Calculated properties

Formula & Space group & System & Theory & Remark & Result \\
\hline
rhombohedral Sb & R-3m & +2% biaxial strain in the (0001) plane, other dimensions held & PBEsol & - & ω$_{p}$ ∥ c 1.976 eV; ρ$_{0}$ × λ (∥ c) 99.23 10⁻¹⁶ Ω m²; strain-induced change in total energy 9.249 meV per atom; average in-plane normal stress (+ tensile, − compressive) 2.395 GPa \\
AlB2-type ZrB$_{2}$ & - & at 10 GPa & r2SCAN & doubtful & ω$_{p}$ ∥ c 4.527 eV \\
TaVGe & P3m1 & - & r2SCAN & doubtful & ω$_{p}$ ∥ c 3.391 eV \\
VNb$_{2}$CN$_{2}$ & P$\bar{6}$m2 & - & r2SCAN & doubtful & ω$_{p}$ ∥ c 1.614 eV \\